| crystal | symmetry | functional | volume of the unit cell (12 atoms) [Å³] |
|---|---|---|---|
| Ba2Ga3Si | Amm2 | vdW-DF2 | 369.8 |